| formula | space group | functional | K_0 [GPa] |
|---|---|---|---|
| Zr2NbPd | P4/mmm | DFT (r2SCAN) | 136 |
| GaCrO3 (gallium chromium oxide) | #15 | r2SCAN+U | 192 |
| Ta2Ni3Si | P63/mmc | DFT (r2SCAN) | 240 |
| Pb2PtSe2 (lead platinum selenide) | #1 | DFT (r2SCAN) | 44 |
| Cl4NaOTa | #12 | optB88-vdW | 34 |
| intermetallic MgAu2In2 | #59 | DFT (r2SCAN) | 80 |
| La2PdGe3 (lanthanum palladium germanide) | #44 | DFT (r2SCAN) | 84 |
| AlCuSiTe4 | #82 | r2SCAN+rVV10 | 41 |
| Cs2IN3 | #127 | DFT (PBEsol) | 15 |
| BiZnO3 (bismuth zinc oxide) | #2 | DFT (r2SCAN) | 104 |
| Y5Hf3N8 (yttrium hafnium nitride) | #166 | DFT (r2SCAN) | 209 |
| Ir2NiGe (iridium nickel germanide) | #69 | DFT (r2SCAN) | 266 |